Calculated properties

orthorhombic SnSO (Imma) by MACE-MPA-0 (machine-learned potential) → volume of the unit cell (24 atoms) 457.7 Å³
trigonal SrMg$_2$P$_2$ (P$\bar{3}$m1) by N12-SX → volume of the unit cell (5 atoms) 113.7 Å³
Mg4Zr5Ni6 (Amm2) by DFT-r2SCAN → volume of the unit cell 1021 Å³, number of atoms in the cell 60
orthorhombic In$_3$NSb$_2$ (Immm) by DFT-PBE → volume of the unit cell (Z = 2) 289.5 Å³
orthorhombic Nb$_4$RuIr$_3$ (Pmmm) by DFT-r2SCAN → volume of the unit cell (Z = 1) 126.7 Å³
orthorhombic ordered W$_{0.5}$Mo$_{0.5}$O$_2$ (Amm2) by rev-vdW-DF2 → volume of the unit cell (12 atoms) 139.6 Å³, volume per atom 11.64 Å³
HfTiN2O (I4mm) by DFT-PBEsol → volume of the unit cell (Z = 2) 155.2 Å³, volume per atom 15.52 Å³
CaMoO3 (Pbcm) by vdW-DF3-opt2 → volume of the unit cell 470.8 Å³, number of atoms in the cell 40
Pd3AgS (Pma2) by DFT-r2SCAN → volume of the unit cell 175.2 Å³, number of formula units Z 2, volume per atom 17.52 Å³
gamma(H)-Bi$_2$MoO$_6$ by r2SCAN+D4 → volume of the unit cell (Z = 16) 2166 Å³, volume per atom 15.04 Å³
hexagonal Co (P6/mmm) by DFT-PBEsol → volume of the unit cell 31.67 Å³, number of atoms in the cell 3
orthorhombic HfIrCu (Cmcm) by r2SCAN+rVV10 → volume of the unit cell (12 atoms) 190.7 Å³
tetragonal Rb$_2$Li$_2$SSe (P4mm) by PET-MAD-S 1.6 (machine-learned potential) → volume of the unit cell 150.2 Å³, number of atoms in the cell 6
monoclinic CsPuSnSe$_3$ (P2$_1$/m) by r2SCAN+rVV10 → volume of the unit cell (Z = 2) 424.6 Å³
trigonal TiO$_2$ (P3$_2$21) by PW91 → volume of the unit cell (9 atoms) 179.9 Å³, volume per atom 19.99 Å³
orthorhombic Sc$_6$Mg$_5$Hg (Cmmm) by r2SCAN+rVV10 → volume of the unit cell (Z = 2) 541.7 Å³, volume per atom 22.57 Å³
rhombohedral Fr$_2$LiAl$_3$F$_{12}$ (R$\bar{3}$m) by DFT-r2SCAN → volume of the unit cell (hexagonal axes, Z = 3) 750.1 Å³
hexagonal NbO$_2$ (P6$_3$/mmc) by optB88-vdW → volume of the unit cell 74.45 Å³, number of formula units Z 2
ZrRu2Si2 (I4/mmm) by DFT-r2SCAN → volume of the unit cell 155.1 Å³, number of atoms in the cell 10
Zr4MoSb (P-3m1) by DFT-r2SCAN → volume of the unit cell (6 atoms) 125.7 Å³, volume per atom 20.95 Å³
hexagonal Fe$_4$GeO$_8$ (P6$_3$mc) by DFT-r2SCAN → volume of the unit cell 275.6 Å³, number of formula units Z 2
tetragonal Hf$_2$NbBi (P4/mmm) by DFT-HSE06 → volume of the unit cell (4 atoms) 85.59 Å³
cubic Tb$_4$AgGa$_{12}$ (Im$\bar{3}$m) by DFT-r2SCAN → volume of the unit cell 644.6 Å³, number of formula units Z 2, volume per atom 18.96 Å³
Pt by LAK → volume of the unit cell 64.27 Å³, number of atoms in the cell 4, volume per atom 16.07 Å³